{"compound": "V2NiSi2", "space_group": "P4/mbm, no. 127", "system": "lattice fixed to that of Ti2NiSi2", "method": "r2SCAN-L", "computed bandgap [eV]": 0.00}
{"compound": "Hf3Nb2Al3N", "space_group": "P63/mcm, no. 193", "method": "r²SCAN", "computed bandgap [eV]": 0.00}